DFT results

ScTiAlB2 (Amm2) by DFT-r2SCAN → room-temperature resistivity 25.4 uOhm cm